First-principles data

V3AuN (Cmmm, no. 65) was studied in r²SCAN + spin-orbit coupling, where its orbital moment of Au for a-axis magnetisation equals 0.007 μ_B.
Within r²SCAN + spin-orbit coupling, HfNb2Fe9 (R-3m, no. 166) is found to have a mL(Nb) with spins along the c direction of -0.017 μ_B.